DFT results

Task: estimate the derived from HSE06, and from the study of self-trapping (r²SCAN, with the carrier's self-interaction removed), with any spin-orbit correction result for monoclinic KNaTiO2(O2) (#9).
Answer: theoretical band gap, with any spin-orbit shift, less the depth of the self-trapped hole's level 2.05 eV